Computed values

## V2FePd8 (C2/m)
DFT-r2SCAN results
total spin moment: 0.13 μB/formula unit

## AuClF (Ibam)
r²SCAN+rVV10 results
total spin moment: 0.00 μB/formula unit

## CuPt-ordered Ga2SbAs
r²SCAN+rVV10 results
total spin moment: 0.00 μB/formula unit

## Ru5CoNi2 (I4/mmm)
MS2 results
remark: another spin order may be lower
total spin moment: 1.75 μB/formula unit

## Cu2ZnSnTeSe3 (P1)
DFT-r2SCAN results
total spin moment: 0.00 μB/formula unit

## defect chalcopyrite zinc gallium selenide
DFT-r2SCAN results
total spin moment: 0.00 μB/formula unit

## NdMo6As2Te6 (R-3)
DFT-r2SCAN results
remark: 4f moments left out
total spin moment: 0.00 μB/formula unit

## MgBeBr4 (C2/m)
rev-vdW-DF2 results
total spin moment: 0.00 μB/formula unit

## bismuth triborate (C2)
r²SCAN+rVV10 results
total spin moment: 0.00 μB/formula unit

## LiEuPSe4 (Ama2)
rVV10 results
remark: in its own antiferromagnetic order
total spin moment: 0.00 μB/formula unit

## Zr2Ni2Sn (P4/mbm)
DFT-r2SCAN results
total spin moment: 0.00 μB/formula unit

## Ba3FeWN5 (C2/c)
DFT-r2SCAN results
total spin moment: 0.00 μB/formula unit

## Au4Hg9 (I-43m)
DFT-r2SCAN results
total spin moment: 0.00 μB/formula unit

## Sr2InAlO5 (Ima2)
DFT-r2SCAN results
total spin moment: 0.00 μB/formula unit

## HfMn2Pt9 (P-3m1)
DFT (LDA) results
remark: another spin order may be lower
total spin moment: 8.34 μB/formula unit

## Y2Ti2O3S3 (P-4m2)
DFT-PBEsol results
remark: another spin order may be lower
total spin moment: 0.8 μB/formula unit